Calculated properties

Within r2SCAN meta-GGA, monoclinic Li$_{2}$Sc(HPO$_{4}$)(PO$_{4}$) in P2$_{1}$ is found to have an energy above the convex hull of 0.0 meV atom⁻¹, a cohesive energy per atom of 5.44 eV per atom and a theoretical density of 2.80 g/cm3.
triclinic Ag$_{4}$NiTeO$_{6}$ in P$\bar{1}$ was studied in r2SCAN+U, where its energy above the convex hull equals 0.0 meV atom⁻¹, its theoretical density equals 7.16 g/cm3 and its E$_{form}$ (SOC) equals -0.761 eV per atom.
Within r2SCAN+rVV10, triclinic RbHg$_{2}$InCl$_{8}$ in P$\bar{1}$ is found to have an energy above the convex hull of 58 meV atom⁻¹, a cohesive energy per atom of 2.55 eV per atom, a theoretical density of 4.33 g/cm3 and an E$_{form}$ (SOC) of -1.258 eV per atom.
Within r2SCAN+U, KVOF3 in C2/m is found to have an energy above the convex hull of 0.0 meV atom⁻¹ and a theoretical density of 3.05 g/cm3.